Task: estimate the DFT (r2SCAN) result for Cs3TaTe5 [Cmc21].
Answer: crystallographic density D<sub>x</sub> 5.41 g cm⁻³, energy of cohesion 3.24 eV atom⁻¹ and total DOS at the Fermi energy 0.473 per eV per atom

Task: estimate the DFT-PBEsol result for Ca<sub>3</sub>Pb [Pm-3m].
Answer: crystallographic density D<sub>x</sub> 4.364 g cm⁻³, mean nearest-neighbour distance 3.532 Å, length of lattice vector a 4.995 Å, mean interatomic distance between calcium and its 12 nearest neighbouring atoms 3.532 Å and mean interatomic distance between lead and its 12 nearest neighbouring atoms 3.532 Å